Simulation summary

CePrSbO2 in I4mm by DFT (r2SCAN) => energy above hull 0.0 meV/atom, states at Fermi level 0.51 per eV per atom, unenhanced Sommerfeld coefficient 6.00 mJ/(mol K²), density 6.75 g/cm³, net moment without the 4f moments of Pr 0.00 μB per formula unit, formation energy with spin-orbit coupling -2.877 eV/atom
Ba5La in P2/m by DFT (r2SCAN) => energy above hull 89 meV/atom, cohesive energy 2.26 eV/atom, states at Fermi level 1.02 per eV per atom, unenhanced Sommerfeld coefficient 14.40 mJ/(mol K²), density 3.81 g/cm³
Cr2VS4 in C2/m by DFT (r2SCAN) => vibrational entropy (100 K) 35.7 J/(mol K), vibrational entropy (200 K) 107.1 J/(mol K), vibrational entropy (298 K) 163.8 J/(mol K), vibrational entropy (600 K) 277.9 J/(mol K), vibrational entropy (1000 K) 364.7 J/(mol K)
BaAgF4 in I4/mcm by DFT (r2SCAN) => isochoric heat capacity (50 K) 44.4 J/(mol K), isochoric heat capacity (100 K) 85.2 J/(mol K), isochoric heat capacity (200 K) 122.4 J/(mol K), isochoric heat capacity (298 K) 135.6 J/(mol K), isochoric heat capacity (600 K) 145.8 J/(mol K), isochoric heat capacity (1000 K) 148.2 J/(mol K)
CaPdIn2 in Cmcm, element: In by r2SCAN, harmonic => ratio of the lowest phonon gap's upper edge to its lower (1 if there is no gap) by r2SCAN 1, zero-point energy by r2SCAN 22.0 meV per atom, vibrational entropy at 298 K by r2SCAN 164.4 J/(mol K), mean frequency of In's vibrations by r2SCAN 105 cm⁻¹, mean force constant of In by r2SCAN 84 N/m, root-mean-square displacement of In along one axis at 0 K by r2SCAN 0.0403 Å
Hf3Ti2Ga3 in P6_3/mcm by DFT (r2SCAN) => energy above hull 0.0 meV/atom, cohesive energy 5.18 eV/atom, states at Fermi level 0.55 per eV per atom, unenhanced Sommerfeld coefficient 10.40 mJ/(mol K²), density 9.63 g/cm³, formation energy with spin-orbit coupling -0.561 eV/atom
MgAg8Ga6 in R-3 by DFT (r2SCAN) => energy above hull 94 meV/atom, cohesive energy 2.73 eV/atom, states at Fermi level 0.31 per eV per atom, unenhanced Sommerfeld coefficient 11.1 mJ/(mol K²), density 7.87 g/cm³
NiInTe2 in I-42d by r2SCAN+rVV10 => energy above hull 98 meV/atom, cohesive energy 3.37 eV/atom, states at Fermi level 0.53 per eV per atom, unenhanced Sommerfeld coefficient 4.96 mJ/(mol K²), density 6.23 g/cm³, formation energy with spin-orbit coupling -0.220 eV/atom